| crystal | space group | system | functional | result |
|---|---|---|---|---|
| In₂Te₅ (diindium pentatelluride) | #12 | - | r²SCAN+rVV10 | me* (13° from a*) 0.20 mₑ; electron effective mass along b 0.45 mₑ; conduction-band effective mass at 13° from the c axis 0.74 mₑ |
| Tl2SeO4 | P212121 | - | r²SCAN | band-gap shift per unit pressure -62.7 meV/GPa; theoretical hydrostatic deformation potential of the gap (dE_g/dlnV) 1.58 eV; theoretical logarithmic volume derivative of the minimum direct bandgap 1.81 eV; bulk modulus 25.2 GPa |
| BaMgAg2Zn | Imm2 | - | LDA (VWN) | density of states N(E) averaged over approximately EF ± 0.2 eV 0.481 states/eV per atom |
| Li2CoSnS4 | Pc | at 300 K | r²SCAN | lattice thermal conductivity κL of an individual 100 nm crystallite along the a axis 4.8 W/m-K; intragranular κ_lat along the b axis (grain size 100 nm) 4.0 W/m-K; lattice thermal conductivity along the c axis within a single 100 nm grain 4.2 W/m-K |